First-principles data

WO2F2 (tungsten dioxydifluoride) [Pmc2_1]; DFT (r2SCAN); powder SHG coefficient 5.34 pm/V; max. d_SHG (all polarizations parallel) 12.4 pm/V; Miller δ 1.217 pm/V
cesium silver zirconium telluride (Cs2Ag2ZrTe4) [C222]; DFT (r2SCAN); powder SHG coefficient 7.04 pm/V; max. d_SHG (all polarizations parallel) 9.62 pm/V; Miller δ 0.068 pm/V
Tb3WO6(BO3) [P6_3]; DFT (r2SCAN); powder SHG coefficient 0.44 pm/V; max. d_SHG (all polarizations parallel) 1.07 pm/V; Miller δ 0.014 pm/V
InGaS3 [P61]; DFT (r2SCAN); powder SHG coefficient 4.96 pm/V; max. d_SHG (all polarizations parallel) 10.6 pm/V; Miller δ 0.057 pm/V
bismuth gallium oxide (BiGaO3) [Cm]; DFT (r2SCAN); powder SHG coefficient 7.58 pm/V; max. d_SHG (all polarizations parallel) 12.4 pm/V; Miller δ 0.112 pm/V
La4O4Se3 [Amm2]; DFT (r2SCAN); powder SHG coefficient 30.8 pm/V; max. d_SHG (all polarizations parallel) 55.1 pm/V; Miller δ 0.135 pm/V
ordered WSe1.5S0.5 [P-6m2]; DFT (r2SCAN); powder SHG coefficient 5.81 pm/V; max. d_SHG (all polarizations parallel) 8.41 pm/V; Miller δ 0.005 pm/V
lanthanum zinc aluminum sulfide (La3ZnAlS7) [P6_3]; DFT (r2SCAN); powder SHG coefficient 2.65 pm/V; max. d_SHG (all polarizations parallel) 3.04 pm/V; Miller δ 0.020 pm/V